DFT results

1. Li2MgZrSe4 (space group P2/m, No. 10): PET-MAD-S 1.6 (machine-learned potential) conventional cell volume (8 atoms) 164.7 Å³
2. TiV2Mn (space group Immm, No. 71): GGA-PBEsol unit cell volume 102.8 Å³, number of atoms in the cell 8, volume per atom 12.85 Å³
3. TaW (space group P4/nmm, No. 129): rSCAN conventional cell volume (4 atoms) 67.46 Å³, volume per atom 16.87 Å³
4. ZrSe2I2 (space group C2/m): r2SCAN+D3(BJ)-ATM unit-cell volume (20 atoms) 661.3 Å³
5. Pt (platinum) (space group I4/mmm, No. 139): GFN1-xTB (tight binding) conventional cell volume 34.74 Å³, number of atoms in the cell 2
6. anti-CdI2-type silver subfluoride: GGA-PBE unit cell volume 46.52 Å³, number of formula units Z 1
7. Yb2Pd2In (space group P4/mbm, No. 127): r²SCAN cell volume V 217.8 Å³, number of formula units Z 2
8. VNi2 (space group Cmcm, No. 63): HSE (remark: doubtful) cell volume V 134.6 Å³, number of atoms in the cell 12
9. SnCd2Se2Te (space group Immm): GGA-PBE cell volume V 324.4 Å³, number of atoms in the cell 12, volume per atom 27.03 Å³
10. Zn2SnSiN4 (space group I-4, No. 82): MACE-MPA-0 (machine-learned potential) conventional cell volume (16 atoms) 195.9 Å³, volume per atom 12.24 Å³
11. Ti2RhNiAg2Al2 (space group F222, No. 22): r²SCAN unit cell volume 968.7 Å³, number of formula units Z 8
12. HfPtCuIn (space group F-43m, No. 216): r²SCAN unit cell volume 271.4 Å³, number of formula units Z 4, volume per atom 16.96 Å³
13. Ni3Rh2Pt4 (space group C2/m): r²SCAN unit cell volume 245.2 Å³, number of formula units Z 2, volume per atom 13.62 Å³
14. LuAu4 (space group C2/m): MACE-MPA-0 (machine-learned potential) cell volume 189.5 Å³, number of atoms in the cell 10
15. AgCuF5 (space group C2/c, No. 15): r²SCAN unit-cell volume (28 atoms) 367.4 Å³
16. LiOsSi (space group Pnma, No. 62): r²SCAN cell volume V 163.1 Å³, number of atoms in the cell 12, volume per atom 13.59 Å³
17. Li2Zn2AsP (space group P-4m2): GGA-PBE unit cell volume (6 atoms) 100.4 Å³
18. β-bismuth ferrite: r2SCAN+U volume of the conventional unit cell (20 atoms) 240.4 Å³, volume per atom 12.02 Å³
19. Sc12Ir2TeSe3 (space group P-6, No. 174): BEEF-vdW cell volume V 375.6 Å³, number of formula units Z 1
20. Mg3HgS3Te (space group Pmm2): HSE unit cell volume 205.6 Å³, number of atoms in the cell 8
21. MoSCl3 (space group C2/c, No. 15): r2SCAN+U+rVV10 volume of the unit cell 958.8 Å³, number of atoms in the cell 40
22. LiRaCl3 (space group Pm-3m, No. 221): r²SCAN unit-cell volume 119.7 Å³, number of atoms in the cell 5
23. Na3PS4 (sodium thiophosphate) (space group Pmn2_1, No. 31): HSE unit cell volume 415.4 Å³, number of atoms in the cell 16
24. hexagonal Laves phase HfAl2: AM05 unit cell volume 202.9 Å³, number of atoms in the cell 12, volume per atom 16.91 Å³